First-principles data

formula & space group & system & method & result \\
\hline
α-quartz SiO2 & - & S substituting for O neighboring a Cu interstitial & PBE0 & binding energy (positive if they attract) (S_O(0) + Cu_i(+1) → S_O–Cu_i(+1)) 0.51 eV \\
β-Ga2O3 & C2/m & N on O's site next to S on O's site & hybrid DFT (HSE06) & binding energy (positive if they attract) (N_O(+1) + S_O(+2) → N_O–S_O(+3)) 1.28 eV; binding energy (positive if they attract) (N_O(+1) + S_O(0) → N_O–S_O(+1)) 1.83 eV; binding energy (positive if they attract) (N_O(-1) + S_O(0) → N_O–S_O(-1)) 0.04 eV \\